DFT results

| Formula | Space group | Functional | Direct-transition absorption coefficient α(589 nm) [per μm] | Ideal solar cell efficiency for a 0.5 μm thick absorber with direct absorption only [%] |
|---|---|---|---|---|
| K2PoTeO6 | Fm-3m, #225 | r2SCAN shifted to the HSE06 gap | 0.00 | 0.8 |
| spinel magnesium indium selenide | - | r2SCAN+rVV10 shifted to the HSE06 gap | 0.28 | 15.2 |
| NaIn5S8 | F-43m, #216 | r2SCAN shifted to the HSE06 gap | 1.2 | 18.4 |